Calculated properties

Crystal & Space group & Functional & Unit cell volume (18 atoms) [Å³] \\
\hline
Ti2TeS6 & C2/m & r2SCAN+rVV10 & 389.3 \\